DFT results

## Fe<sub>3</sub>PtNi<sub>2</sub> (Cmmm, orthorhombic)
DFT (PBEsol) results
volume of the unit cell: 140.2 Å³
number of atoms in the cell: 12

## TeCl4 (C2/c)
MACE-MPA-0 (a learned potential that was trained on PBE), at its own relaxed structure and not DFT's results
volume of the unit cell (Z = 16): 2929 Å³

## Bi<sub>2</sub>MnGeS<sub>6</sub> (R3, rhombohedral)
DFT (r2SCAN) results
volume of the unit cell (hexagonal axes): 675.3 Å³
number of atoms in the cell: 30
volume per atom: 22.51 Å³

## SnZrO3 (P4mm)
DFT (r2SCAN) results
volume of the unit cell: 72.40 Å³
number of atoms in the cell: 5
volume per atom: 14.48 Å³

## V6PtIn (Pm-3)
DFT (r2SCAN) results
volume of the unit cell (8 atoms): 114.6 Å³
volume per atom: 14.33 Å³

## GeSb<sub>4</sub>Se<sub>7</sub> (P-3m1, trigonal)
r2SCAN+rVV10 results
volume of the unit cell: 314.8 Å³
number of formula units Z: 1

## Cd<sub>3</sub>Ga<sub>3</sub>Te<sub>2</sub>SeI<sub>3</sub> (P31m, trigonal)
HSE06+D3 results
volume of the unit cell (Z = 1): 394.2 Å³
volume per atom: 32.85 Å³

## C5A3 (Ca<sub>5</sub>Al<sub>6</sub>O<sub>14</sub>)
hybrid DFT (HSE06) results
volume of the unit cell: 1276 Å³
number of formula units Z: 4
volume per atom: 12.76 Å³

## CoThS3 (Cmcm)
DFT (r2SCAN) results
volume of the unit cell (20 atoms): 394.6 Å³

## Ta<sub>3</sub>TiB<sub>4</sub> (Pm-3m, cubic)
DFT (PBE) results
volume of the unit cell (8 atoms): 96.32 Å³

## CaLuZn (I4mm, tetragonal)
r2SCAN+SOC results
volume of the unit cell: 159.7 Å³
number of atoms in the cell: 6
volume per atom: 26.62 Å³

## Hf<sub>2</sub>ZrInC (P4/mmm, tetragonal)
DFT-LDA results
volume of the unit cell (5 atoms): 88.38 Å³